Within r2SCAN+rVV10, K2TaBr2Cl4 (#12) is found to have an electron mass (at 10° from a) of 2.2 m_e, an electron mass (along b) of 4.3 m_e and an electron mass (at 10° from the normal to the ab plane) of 7.4 m_e.